According to PBEsol, Pt$_{4}$AgZn$_{3}$ in I4/mmm has a volume of the conventional unit cell of 231.1 Å³ and a number of atoms in the cell of 16. At the r²SCAN level, TiRu$_{3}$ in Pm$\bar{3}$m shows a volume of the conventional unit cell of 55.96 Å³ and a number of formula units Z of 1. According to HSE06, Sr$_{2}$GaNbO$_{6}$ in Fm$\bar{3}$m has a volume of the conventional unit cell of 490.2 Å³, a number of formula units Z of 4 and a volume per atom of 12.26 Å³. According to HSE06+D3, LiBaSb in Pnma has a volume of the conventional unit cell (12 atoms) of 340.4 Å³.